## rubidium cadmium trifluoride (space group Pm3̄m, no. 221)
revPBE+D3 results
conventional cell volume (5 atoms): 93.11 Å³

## SnIn (space group C2/m)
DFT (r2SCAN) results
unit cell volume: 107.5 Å³
number of formula units Z: 2

## SrLa₂Ta₂N₆ (space group I4/mmm, no. 139)
DFT (r2SCAN) results
unit-cell volume: 338.8 Å³
number of formula units Z: 2

## MgSn₂F₆ (space group R3, no. 146)
rev-vdW-DF2 results
cell volume (hexagonal axes, Z = 3): 444.4 Å³
volume per atom: 16.46 Å³